DFT results

β-vanadium(IV) oxide sulfate (Pnma, No. 62) was studied in DFT-HSE06, where its mean free path above which phonons carry half of the heat at 300 K (Boltzmann transport, HSE06) equals 12.7 nm and its relative weight of the four-phonon channel in the scattering of phonons that carry heat, from HSE06-based Boltzmann transport at 300 K equals 24.0 %.